We ran r2SCAN+U on Sr2CeTaO6 (P21/c) and found that its electron effective mass along b is 0.87 mₑ, its effective mass of conduction electrons along a direction inclined 5° to the reciprocal lattice vector a* is 1.1 mₑ and its electron effective mass m_e* at 5° from c is 1.1 mₑ.
We ran SevenNet-l3i5 (machine-learned potential) on rhombohedral In5Al2As4Sb3 (R3m) and found that its heat of formation is -0.2 eV/atom.
We ran HSE06 on CsAgIn2Te4 (C2/c) and found that its calculated direct band gap is 1.65 eV and its calculated E_gap with SO coupling is 1.41 eV.
When tetragonal KNdTe4 (potassium neodymium telluride) (P4/nbm) is calculated with r2SCAN+rVV10, the energy separation between the two highest valence bands is 0.69 eV.
When p-type carriers in monoclinic YOF (P21/c) is calculated with r2SCAN+SOC, the (S²σ/τ)_max at T = 300 K is 47 ×10¹⁰ W/(m K² s), the (S²σ/τ)_max at T = 600 K is 72 ×10¹⁰ W/(m K² s) and the (S²σ/τ)_max at T = 900 K is 78 ×10¹⁰ W/(m K² s).
We ran r2SCAN on rhombohedral Co6Al intermetallic (R-3) (at 3 gigapascals) and found that its density of states within about 0.2 eV of the Fermi energy is 0.967 states/eV per atom, its near-E_F spin polarization is -69.97 % and its maximum spin magnetic moment on a single atom is 1.885 Bohr magnetons.
When monoclinic Gd2CoGe2 (gadolinium cobalt germanide) (C2/m) is calculated with r2SCAN, the heat of formation is -0.7 eV/atom.
When Li2ThSb2 (P-3m1) is calculated with r2SCAN+rVV10 shifted to the HSE06 gap, the calculated optical absorption onset relative to E_g is 0.58 eV, the direct absorption edge (α = 10 μm⁻¹) is 1.51 eV, the coefficient of direct absorption for 589 nm light is 48 per μm and the ideal solar cell efficiency η (thickness L = 0.5 μm, direct absorption) is 15.6 %.